compound; symmetry; method; shear modulus [GPa]; E-modulus [GPa]
monoclinic TiTcO4; P2_1/c, no. 14; r2SCAN+U; 105; 275